Computed values

compound & space group & functional & result \\
\hline
CaF2-type CoSi$_2$ & - & LDA & volume of the unit cell 146.7 Å³; number of formula units Z 4; volume per atom 12.23 Å³ \\
FeIrSr & Imma, orthorhombic & GGA-PBEsol & volume of the unit cell (12 atoms) 214.7 Å³ \\
KNa$_2$S$_3$ & Amm2, orthorhombic & SevenNet-l3i5 (machine-learned potential) & volume of the unit cell (Z = 4) 620.7 Å³ \\
AlLuO$_3$ & R$\bar{3}$c, rhombohedral & MACE-MPA-0 (machine-learned potential) & volume of the unit cell (hexagonal axes) 299.6 Å³; number of formula units Z 6 \\
Zn & R$\bar{3}$m, rhombohedral & r²SCAN+rVV10 & volume of the unit cell (hexagonal axes) 128.2 Å³; number of atoms in the cell 9 \\
1T-HfSe$_2$ & - & PBE+D3(BJ) & volume of the unit cell 72.60 Å³; number of atoms in the cell 3 \\
FeIn12 & Im-3 & SevenNet-l3i5 (machine-learned potential) & volume of the unit cell 647.2 Å³; number of atoms in the cell 26 \\
CoCu$_2$LaO$_7$Ra$_2$ & Pmmm, orthorhombic & r²SCAN+U & volume of the unit cell 188.2 Å³; number of formula units Z 1 \\